[DFT-r2SCAN] antiperovskite Ca3OSn [Pm-3m, No. 221]: cell volume V (Z = 1) = 112.4 Å³
[LAK] hafnium titanate [Pmmm, No. 47]: unit cell volume (12 atoms) = 140.2 Å³
[PET-OMat-S (machine-learned potential)] Al3As2P [I-4m2, No. 119]: conventional cell volume (12 atoms) = 271.3 Å³
[DFT-PBEsol] Pd5AuBi4 intermetallic [Immm, No. 71]: unit-cell volume = 414.3 Å³, number of formula units Z = 2, volume per atom = 20.71 Å³
[DFT-r2SCAN] CaB3O3(OH)5·4H2O [P21/c]: unit cell volume (Z = 4) = 965.1 Å³
[DFT-HSE06] cesium copper thorium sulfide (Cs2Cu2ThS4) [Pnnm, No. 58]: volume of the unit cell (Z = 2) = 561.4 Å³
[DFT-PBEsol] mercury sulfide [P42/mnm, No. 136]: unit cell volume = 213.4 Å³, number of atoms in the cell = 8
[MACE-MPA-0 (machine-learned potential)] Sr3Pd intermetallic [P6322, No. 182]: cell volume V (Z = 2) = 347.4 Å³